We ran r2SCAN on BaCeNiS3 [Cmcm] and found that its electron mass (along a) is 9.2 m_e and its electron mass (along c) is 18 m_e.

We ran r2SCAN on Mg8PtGa2 [C2/m] and found that its nearest neighbours (Mg–Pt) is 2.66 Å and its nearest neighbours (Mg–Ga) is 2.78 Å.

We ran r2SCAN+rVV10 on LiErIn2Cl6 [P21/c] and found that its formation energy is -1.9 eV/atom.

We ran r2SCAN on BaMg4Cd2 [P42/mnm] and found that its formation energy is -0.2 eV/atom.

We ran r2SCAN on RbK2(CO3)2 [R-3m] and found that its states at the Fermi level per eV per atom of its element (C 2p) is 0.001 and its states at the Fermi level per eV per atom of its element (O 2p) is 0.93.

When K3Mo4O13F·3H2O [P-1] is calculated with r2SCAN, the energy above hull is 3 meV/atom, the cohesive energy is 4.75 eV/atom and the density is 3.31 g/cm³.

We ran r2SCAN-L on WPt5 [Cmmm] (remark: doubtful: it includes the strain energy of another functional's geometry) and found that its formation energy is -0.2 eV/atom.

When Ca2CoAuN [P4/mmm] is calculated with r2SCAN+SOC, the orbital moments (spins along c, Co) is 0.053 μB and the orbital moments (spins along a, Co) is 0.053 μB.

We ran r2SCAN on TiWCr2 [Fm-3m] and found that its sizes of spin moments (with spin-orbit coupling, Ti) is 0.20 μB, its sizes of spin moments (with spin-orbit coupling, W) is 0.47 μB, its sizes of spin moments (with spin-orbit coupling, Cr) is 1.25 μB and its net spin moment (with spin-orbit coupling) is 1.76 μB per formula unit.

We ran r2SCAN+rVV10 with HSE06 band edges on F on Te's site in Cd2TeSe [I-42d] (in the growth that favours it most) and found that its formation energy with Fermi level at valence band top (charge +1) is 0.33 eV and its formation energy with Fermi level at valence band top (charge -1) is 2.90 eV.

We ran r2SCAN+D4 on C7Br9N [Fdd2] and found that its formation energy is 0.1 eV/atom.

We ran HSE06 on C14H24N2NiO15P4 [C2/c] ((001) biaxial strain, ε_∥ = +2%, ε_⊥ = 0) and found that its largest spin moment on one atom is 1.744 μB.

When PdPS [Pbcn] is calculated with HSE06+SOC, the undoped Seebeck coefficient (900 K) is -433 μV/K.

When Au3TeO3F3 [R3] is calculated with r2SCAN+rVV10, the formation energy is -0.6 eV/atom.

We ran r2SCAN+rVV10 on the Nb3Ge(110)/InAs(110) interface (remark: this method failed a lab check: work of separation) and found that its work of separation is 2.94 J/m².

We ran PBEsol on CsNaCd2As2 [P-3m1] and found that its bulk modulus is 31 GPa.